Computed values

crystal, symmetry, case, theory, remark, result
Cs3Rb5(SH)4I4, R3m, -, r²SCAN+rVV10, -, shear modulus 5 GPa; E-modulus 14 GPa
amorphous Al59P23Si18 oxide, -, -, r²SCAN+rVV10, a learned potential made the glass, minimum thermal conductivity at 300 K (Cahill-Pohl model) 1.2 W/(m K); Cahill minimum lattice thermal conductivity κ_min at high temperature 1.5 W/(m K); longitudinal sound speed cL 6.59 km/s; S-wave velocity 3.71 km/s
BaRuAs (barium ruthenium arsenide), P4/nmm, "ε_biax = +2% in the (001) plane, all other strains zero", r²SCAN, -, lowest zone-centre optic mode frequency (negative when imaginary) 61.17 1/cm
MgCd7Te8 (magnesium cadmium telluride), I-42m, -, PBEsol, -, effective mass of electrons 0.07 m₀
intermetallic Sc4CoPd3, P4/mmm, -, r²SCAN + spin-orbit coupling, -, m_orb(Co) for M ∥ c 0.045 Bohr magnetons; orbital moment of Co for a-axis magnetisation 0.049 Bohr magnetons
intermetallic Sc3Rh2PtGa3, P-62m, -, r²SCAN, -, average QTAIM atomic volume of Sc 10.8 Å³; average QTAIM atomic volume of Rh 24.0 Å³; average QTAIM atomic volume of Pt 23.5 Å³; average QTAIM atomic volume of Ga 16.3 Å³
K2NaNi3H9 (potassium sodium nickel hydride), R-3m, -, r²SCAN, -, mass density 3.07 g/cm³; energy above the lowest-energy combination of other phases 42 meV per atom; cohesive energy (E_coh) 2.73 eV atom⁻¹
VSnS4 (vanadium tin sulfide), Pmn2_1, -, HISS, -, highest spin moment of any atom 1.085 Bohr magnetons
δ-uranic oxide, -, "O interstitial (O_{i}), at the chemical potentials of the host's decomposition phases", r²SCAN with HSE06 band edges, "The perfect crystal gains by a distortion that a defect or a carrier set off in another calculation, so it is probably unstable at 0 K, and these numbers are for the undistorted form", "formation energy (charge +2, Fermi level at VBM) 0.10 eV; formation energy (charge +1, Fermi level at VBM) 0.39 eV; formation energy (charge 0, Fermi level at VBM) 1.48 eV; formation energy (charge -1, Fermi level at VBM) 4.36 eV; formation energy (charge -2, Fermi level at VBM) 6.18 eV"
HP3-silicon(IV) sulfide, -, -, r²SCAN, -, bulk modulus K 30 GPa
Y2RhSi2, C2/m, -, r²SCAN, -, volume 19.6 Å³ per atom
L12 PtPd3, -, "ε_biax = -3% in the (001) plane, all other strains zero", HSE06, -, lowest zone-centre optic mode frequency (negative when imaginary) 149.8 1/cm